Calculated properties

- KMnHfS3 [Cmcm]: DFT-r2SCAN states at Fermi level with spin-orbit coupling 0.21 per eV per atom, cohesive energy with spin-orbit coupling 4.66 eV/atom